formula, space group, functional, result
La₃Ag₅Al₆, #59, r²SCAN, unit cell volume 593.9 Å³; number of formula units Z 2; volume per atom 21.21 Å³
Au₇Ag, #225, GGA-PBEsol, unit cell volume 542.8 Å³; number of formula units Z 4
LiNaO, #129, PBE+D3(BJ), unit cell volume (Z = 2) 59.48 Å³
Ta₄WMo, #38, EAM (force field), unit cell volume 206.0 Å³; number of formula units Z 2; volume per atom 17.17 Å³
SrCaGe, #62, GGA-PBEsol, unit cell volume (Z = 4) 356.1 Å³
monoclinic LaPO₄, -, r²SCAN+D3, unit cell volume 305.3 Å³; number of formula units Z 4
K₂LaNb₅O₁₅, #127, CHGNet 0.3.0+D3(BJ) (machine-learned potential), unit cell volume 640.4 Å³; number of formula units Z 2
alpha-Ti, #194, GGA-PBE, unit cell volume (2 atoms) 35.02 Å³
LuB6, Pm-3m, SevenNet-l3i5 (machine-learned potential), unit cell volume (Z = 1) 67.67 Å³
SrPb₃, #221, r²SCAN, unit cell volume 125.4 Å³; number of formula units Z 1
Ba₂HfSe₄, #139, r²SCAN+rVV10, unit cell volume 430.9 Å³; number of atoms in the cell 14
Ba₃Au₄Al₄, #71, r²SCAN, unit cell volume 569.6 Å³; number of atoms in the cell 22; volume per atom 25.89 Å³
PdH, Fm-3m, r²SCAN, unit cell volume 69.25 Å³; number of atoms in the cell 8
NbRu₂Ni, #123, MACE-MPA-0 (machine-learned potential), unit cell volume 56.22 Å³; number of formula units Z 1; volume per atom 14.06 Å³
Zr₂N, #141, r²SCAN, unit cell volume (Z = 4) 197.0 Å³
Zr2TaRu6In3, Cmmm, N12, unit cell volume 393.3 Å³; number of atoms in the cell 24